Simulation summary

Calculations on 3.5 nm HfO₂/3.2 nm SiO₂ stack with a 4-fold coordinated vacancy next to silicon in the HfO₂ with HSE06 defect levels and relaxation energies in a Poisson and trap-rate device model yield a MW of 4.47 V, a log10 retention time (s) of 7.83 and a base-10 logarithm of the erase time t_erase in s of -0.303.